r²SCAN+rVV10 predicts that Fe3Zn (#166) has a cell volume V (hexagonal axes) of 143.3 Å³ and a number of atoms in the cell of 12.
r2SCAN predicts that YGa2 (P6/mmm) has a cell volume V (3 atoms) of 62.74 Å³ and a volume per atom of 20.91 Å³.
LDA gives B2NP (#187) a cell volume V of 46.19 Å³ and a number of formula units Z of 1.
HISS gives CoSe2 (#12) a cell volume V (Z = 6) of 303.6 Å³.
r²SCAN+U gives CuMn3O4 (#12) a cell volume V (16 atoms) of 184.8 Å³.
LDA predicts that GeBiSbS4 (#160) has a cell volume V (hexagonal axes, Z = 3) of 464.8 Å³ and a volume per atom of 22.14 Å³.
r2SCAN predicts that MnZnB (#63) has a cell volume V (12 atoms) of 126.8 Å³.
r2SCAN predicts that MnBe (#221) has a cell volume V (Z = 1) of 20.26 Å³.
MS1 predicts that Sr2CaSbBr2Cl (#123) has a cell volume V (Z = 1) of 253.4 Å³.
r2SCAN gives GePbCSn (Pmm2) (remark: doubtful: it relaxed to a cell whose proportions differ from the given one's by over 8%) a cell volume V (Z = 1) of 93.70 Å³.
r2SCAN predicts that HfMn3Rh3Pd (R-3m) has a cell volume V (hexagonal axes, 24 atoms) of 361.9 Å³.
r²SCAN+rVV10 predicts that C21H15F2NO (#4) has a cell volume V of 759.2 Å³ and a number of formula units Z of 2.